Simulation summary

formula, space group, system, theory, remark, volume per atom [A^3/atom]
ZrPt₂Sn, P4₂/mmc, -, r2SCAN+SOC, -, 19
Sc4PtAu2Zn, R-3m, -, r²SCAN, -, 19
C₁₈H₈N₄Se₂, C2/m, at a pressure of 1 GPa, rVV10, -, 10
C₃₀H₂₂Fe₂N₄O₄, P-1, -, r2SCAN+rVV10, -, 10
KRhP₄O₁₂, C2/m, -, r²SCAN, -, 15
Heusler HfPd₂Sn, Fm-3m, -, r²SCAN, -, 18
Ca₂MgNAs, P4/mmm, -, GGA-PBEsol, -, 19
ScTi₂Ir₉, P4/mmm, -, r²SCAN, -, 15
La₄B₆O₁₅, I-43d, -, HSE, -, 12
DyScRu₄Si₂C₂, Amm2, -, GGA-PBEsol, -, 14
ScPd4CuGa2, P4/mmm, -, r²SCAN, -, 15
XeC2O4F2, C2/m, -, PET-MAD-S 1.6+D3(BJ) (machine-learned potential), -, 17
IrOCl₃, P4₂/mnm, -, r2SCAN+rVV10, -, 20
CaGeP2, I-42d, -, SevenNet-0+D3(BJ) (machine-learned potential), doubtful: it relaxed to a cell whose proportions differ from the given one's by over 8%, 21
Fe₄Co₈Al₃Si, R-3m, -, r²SCAN, -, 11
Mg₅Ga₁₂Al₂, C2/m, -, r²SCAN, -, 19
FeNb₂Se₆, C2/m, -, rVV10, -, 23
Ba₃Sr₂Ca₃, Pmmn, -, r²SCAN, -, 54
TiNb₂MoB₄C₂, R3m, -, GGA-PBEsol, -, 9
Pt₅GaAs, P4/mmm, -, r²SCAN, -, 16
ZrTiNb2Ge2, Fmm2, -, GGA-PBEsol, -, 17
Mg₂SiGeO₆, P1, -0.75% axial strain in the [001] direction, rigid-ion Morse (force field), doubtful: it relaxed to a cell whose proportions differ from the given one's by over 8%, 10
K₄HgBi₂, R-3m, -, r2SCAN+rVV10, -, 45
Hf₃TaN₄, Pmm2, +0.75% axial strain in the [100] direction, GGA-PBEsol, -, 11